HSE06 hybrid DFT run on Y2SeS in No. 160 finished: volume of the conventional unit cell (hexagonal axes) = 269.6 Å³, number of formula units Z = 3
DFT (PBEsol) run on Ta2W3Mo in No. 38 finished: volume of the conventional unit cell = 194.1 Å³, number of formula units Z = 2
r2SCAN meta-GGA run on CaMgAu2 in R-3m finished: volume of the conventional unit cell (hexagonal axes, 12 atoms) = 264.7 Å³
rev-vdW-DF2 run on SnGeBi2Te5 in No. 160 finished: volume of the conventional unit cell (hexagonal axes) = 893.2 Å³, number of formula units Z = 3
vdW-DF2 run on RaSr2Se3 in No. 164 finished: volume of the conventional unit cell = 215.9 Å³, number of atoms in the cell = 6
PET-MAD (a learned potential that was trained on r²SCAN), at its own relaxed structure and not DFT's run on B2 LaMg in No. 221 finished: volume of the conventional unit cell = 63.16 Å³, number of formula units Z = 1, volume per atom = 31.58 Å³
r2SCAN meta-GGA run on ScTi4S4 in No. 8 finished: volume of the conventional unit cell = 313.7 Å³, number of formula units Z = 2, volume per atom = 17.43 Å³
optB88-vdW run on Ti in Im-3m finished: volume of the conventional unit cell = 33.75 Å³, number of atoms in the cell = 2, volume per atom = 16.88 Å³
r2SCAN meta-GGA run on Ir2O3 in No. 2 finished: volume of the conventional unit cell (80 atoms) = 887.2 Å³
PET-OMAD-S (machine-learned potential) run on Ca2Zn2SiGe in No. 187 finished: volume of the conventional unit cell = 123.9 Å³, number of formula units Z = 1
DFT (PBEsol) run on TiMoP in No. 31 finished: volume of the conventional unit cell (12 atoms) = 167.8 Å³
HSE06+D3 run on ScHBrF in No. 36 finished: volume of the conventional unit cell = 236.5 Å³, number of atoms in the cell = 16